Simulation summary

formula & space group & functional & cell volume V (32 atoms) [Å³] \\
\hline
intermetallic Cu$_{2}$Co$_{8}$In$_{5}$Ga & I4/mmm & DFT (PBEsol) & 424.6 \\